Calculated properties

LaTi(PO4)2 in C2 by r2SCAN+U → spontaneous polarization P_s 13.1 μC/cm2, upper bound on the polarization switching barrier 3.6 meV per atom